* MnFeCoNi5 (Pmmm): r2SCAN total spin moment 11.45 μB/formula unit
* EuLu2Po4 (P2/m): r2SCAN+rVV10 net magnetic moment 7.0 μB per formula unit
* MnMoCo2 (P4/mmm): r2SCAN (remark: doubtful) magnetic moment per formula unit 0.15 μB
* NiFe (Pm-3m): PBE magnetic moment per formula unit 3.51 μB
* Ni2Sn (P4/nmm): r2SCAN magnetic moment per formula unit 0.00 μB
* MgMnBi2S4Br2 (C2/m): r2SCAN+SOC (remark: not the ground state) net moment 4.99 μB/formula unit
* Ba2PtCl2 (P-3m1): PBE M_tot per f.u. 0.00 Bohr magnetons
* Mg2NCl (R-3m): HSE06 net magnetic moment 0.00 μB/formula unit
* CaGd2BeAl2Si2O12 (I41/acd): r2SCAN (remark: the magnetic order is undecided) magnetic moment per formula unit 0.00 μB
* SmCoSi (P4/nmm): mBEEF (remark: other calculations of this phase find no net moment) total magnetic moment per formula unit 6.27 μB
* Ru2Ge (Pnma): r2SCAN net moment per formula unit 0.00 μB
* RaCr2O6 (C2/m): r2SCAN+U magnetic moment per formula unit 2.00 μB
* Th2S3 (Pnma): r2SCAN (remark: the magnetic order is undecided) net magnetic moment 0.3 μB per formula unit
* NaTa6C6F2 (P-4m2): r2SCAN total magnetic moment 0.00 μB/formula unit
* perovskite DyCoO3: r2SCAN+U (remark: 4f moments left out) total magnetic moment 0.00 μB per formula unit
* AgZnBSe3 (I212121): r2SCAN+rVV10 net magnetic moment 0.00 μB/formula unit